Simulation summary

r²SCAN+U run on Ba2GdMoO6 in C2/m finished: unit cell volume = 303.2 Å³, number of atoms in the cell = 20
PET-OMAD-S (machine-learned potential) run on Y2TlP3 in P-6m2 finished: unit cell volume = 136.3 Å³, number of atoms in the cell = 6, volume per atom = 22.71 Å³
DFT (LDA) run on ordered LiGa0.5Al0.5Se2 in I-42m finished: unit cell volume (16 atoms) = 351.5 Å³, volume per atom = 21.97 Å³
r²SCAN+rVV10 run on Li8Ag4BiSb3 in P-43m finished: unit cell volume = 290.6 Å³, number of formula units Z = 1, volume per atom = 18.16 Å³
PET-OMAD-S (machine-learned potential) run on GaAlSb2 in P3m1 finished: unit cell volume = 115.3 Å³, number of formula units Z = 1, volume per atom = 28.82 Å³
DFT-PBE run on BiGaN2 in R-3m finished: unit cell volume (hexagonal axes) = 160.2 Å³, number of atoms in the cell = 12
MS-B86bl run on MoPt7 in P-6m2 finished: unit cell volume = 119.9 Å³, number of formula units Z = 1, volume per atom = 14.99 Å³
DFT-PBEsol run on InAl5As3P3 in P3m1 finished: unit cell volume = 269.4 Å³, number of formula units Z = 1
PET-OMat-S (machine-learned potential) run on YbZrWO6 in P4mm finished: unit cell volume (9 atoms) = 127.6 Å³, volume per atom = 14.17 Å³
DFT (LDA) run on scheelite-type LuVO4 in I41/a finished: unit cell volume = 259.4 Å³, number of formula units Z = 4
DFT-PBEsol run on In2Al5GaSb2As6 in Fmm2 finished: unit cell volume = 1641 Å³, number of formula units Z = 4, volume per atom = 25.65 Å³
PET-MAD-S 1.6 (machine-learned potential) run on Zr2InGa in P4/mmm finished: unit cell volume = 81.19 Å³, number of atoms in the cell = 4
MACE-MPA-0+D3(BJ) (machine-learned potential) run on Al2Ga2SbAs3 in Pmm2 finished: unit cell volume (8 atoms) = 193.2 Å³
DFT (r2SCAN) run on IrAl5 in Pmmm finished: unit cell volume = 89.41 Å³, number of formula units Z = 1
DFT (r2SCAN) run on SrPtCd6 in P4/mmm finished: unit cell volume (Z = 1) = 198.6 Å³
DFT-PBE run on TiNiAl2 in I4/mmm finished: unit cell volume (8 atoms) = 113.6 Å³, volume per atom = 14.20 Å³
optB86b-vdW run on Cs2Ag3H5 in C2/m finished: unit cell volume (20 atoms) = 372.2 Å³, volume per atom = 18.61 Å³
r²SCAN+rVV10 run on TlBa2PbO6 in Pmna finished: unit cell volume (Z = 2) = 312.6 Å³, volume per atom = 15.63 Å³
r²SCAN+rVV10 run on Ag2HgSnTeSe3 in Cm finished: unit cell volume (Z = 2) = 462.7 Å³, volume per atom = 28.92 Å³
r²SCAN+rVV10 run on W3MoTe8 in P-6m2 finished: unit cell volume = 308.3 Å³, number of formula units Z = 1
DFT-PBE run on In2GaAlSb3As in Cm finished: unit cell volume = 1008 Å³, number of atoms in the cell = 32
AM05 run on BaPt3B in P4mm finished: unit cell volume = 84.62 Å³, number of atoms in the cell = 5, volume per atom = 16.92 Å³
PET-MAD-S 1.6 (machine-learned potential) run on Nb2VWC3 in R3m finished: unit cell volume (hexagonal axes) = 244.4 Å³, number of atoms in the cell = 21, volume per atom = 11.64 Å³
HISS run on NbFeP in Pnma finished: unit cell volume (12 atoms) = 145.9 Å³